We ran PET-OMat-S (machine-learned potential) on RbYCdAs$_2$ (Cmc2$_1$) and found that its unit cell volume is 565.9 Å³, its number of formula units Z is 4 and its volume per atom is 28.30 Å³.
We ran r2SCAN on ordered Mg$_{0.5}$Zn$_{0.5}$CN$_2$ (P2/m) and found that its unit cell volume is 85.78 Å³ and its number of atoms in the cell is 8.
When ZnCdGeO3 (P4mm) is calculated with rev-vdW-DF2, the unit cell volume (12 atoms) is 175.9 Å³ and the volume per atom is 14.66 Å³.
We ran PET-OMat-S (machine-learned potential) on Ni$_2$InBi$_3$ (P4$_2$/mcm) and found that its unit cell volume is 282.7 Å³, its number of formula units Z is 2 and its volume per atom is 23.56 Å³.